First-principles data

monoclinic RhRuS4 in #14 was studied in r2SCAN, where its nearest neighbours (S–S) equals 2.16 Å, its nearest neighbours (Ru–S) equals 2.35 Å and its nearest neighbours (Rh–S) equals 2.39 Å.

Within r2SCAN+rVV10, monoclinic BaS2 (barium disulfide) in #15 (at 300 K) is found to have a lattice thermal conductivity within one 100 nm grain (a) of 2.0 W/(m K), a lattice thermal conductivity within one 100 nm grain (b) of 2.5 W/(m K) and a lattice thermal conductivity within one 100 nm grain (c) of 2.3 W/(m K).

tetragonal ordered Ba0.5Sr0.5Au in #123 was studied in HSE06, where its volume equals 30.3 Å³ per atom.

Within r2SCAN, triclinic CuAu2PS4 in #1 (remark: signs depend on the cell's orientation) is found to have a piezoelectric stress coefficient (e21) of 0.28 C/m², a piezoelectric stress coefficient (e22) of 0.56 C/m², a piezoelectric stress coefficient (e23) of 0.19 C/m², a piezoelectric stress coefficient (e24) of 0.21 C/m², a piezoelectric stress coefficient (e25) of -0.01 C/m² and a piezoelectric stress coefficient (e26) of -0.08 C/m².

cubic Rb2CeNpO6 in #225 was studied in r2SCAN shifted to the HSE06 gap, where its onset of direct absorption at 10 per μm equals 4.32 eV, its direct absorption at 589 nm equals 0.00 per μm and its efficiency of an ideal solar cell 0.5 μm thick by direct absorption equals 0.0 %.

Within r2SCAN, monoclinic WNi2RhPt in #11 is found to have a plasma frequency of 2.46 eV, a rms Fermi velocity of 2.09 ×10⁵ m/s, a resistivity times mean free path of 18.6 ×10⁻¹⁶ Ω m², a lowest plasma frequency of 1.87 eV, a highest plasma frequency of 2.93 eV and a resistivity times mean free path along best axis of 13.8 ×10⁻¹⁶ Ω m².

Within r2SCAN+rVV10, trigonal NiMnS2 in #164 is found to have an energy of formation of -0.81 eV per atom.

Within r2SCAN, orthorhombic Ti4Pd5Al in #47 is found to have a nearest neighbours (Ti–Pd) of 2.73 Å and a nearest neighbours (Pd–Al) of 2.74 Å.

Within HSE06+D3, triclinic Tl4Ta2S11 in #2 is found to have an energy of formation of -0.61 eV per atom.

Within r2SCAN with HSE06 band edges, a F_O center in double perovskite lanthanum magnesium titanate (site 4e at 0.33 0.22 0.04, in the growth that favours it most) (remark: further charges may be stable) is found to have a formation energy with Fermi level at valence band top (charge +1) of -3.57 eV.

Within DD-RSH-CAM with spin-orbit coupling, monoclinic Ag2HgSe2 in #12 is found to have a computed excess of the least direct gap over the band gap by DD-RSH-CAM of 0.40 eV.

K2ZrRe2N6 in C2/m was studied in HSE06, where its computed band gap equals 1.42 eV.